Simulation summary

Compound & Space group & Method & Result \\
\hline
cubic PbTiO$_3$ & Pm-3m, No. 221 & r2SCANh & unit cell volume 60.40 Å³; number of formula units Z 1 \\
InGaP2 & Pmmn & PET-OMat-S (machine-learned potential) & unit cell volume (8 atoms) 182.3 Å³ \\
SrRuP & P4/nmm, No. 129 & r2SCAN+rVV10 & unit cell volume (6 atoms) 144.2 Å³ \\
Te3SeO8 & P-1 & HSE06+D3 & unit cell volume 345.1 Å³; number of atoms in the cell 24; volume per atom 14.38 Å³ \\